crystal	space group	system	theory	remark	result
C24H20N6O2	P-1	-	r²SCAN+rVV10	-	distance to the convex hull 230 meV atom⁻¹; cohesive energy per atom 5.17 eV atom⁻¹; ρ 1.51 g/cc
Au3Pt4Si	P4/mmm	under an applied pressure of 9 GPa	r2SCAN	-	electronic density of states near the Fermi level (within about 0.2 eV) 0.441 states/eV per atom
Rb2Cu2ThTe4	C2/m	-	r²SCAN+rVV10	-	volume per atom 31.9 Å3/atom
NbVO5	P4/nmm	under an applied pressure of 3 GPa	B1WC	-	theoretical direct band gap 3.066 eV
TaWPd6	Cmmm	-	PET-OMat-S (machine-learned potential)	-	B0 209 GPa
Rb3Nb2AsSe11	Cc	-	HSEsol	-	formation energy per atom -0.84 eV atom⁻¹
La3CuGeS7	P63	sulfur-site nitrogen, Wyckoff 6c, x = 0.11, y = 0.59, z = 0.73	HSE06	further charges may be stable	charge-state transition level (0/1-) referenced to the VBM 0.47 eV; charge-state transition level (0/1-) under the CBM 2.24 eV
YAlSi2(0001) slab	P-3m1	Al-terminated, with Si beneath	r2SCAN	-	isotropic surface stress f (tensile positive) 0.7 N/m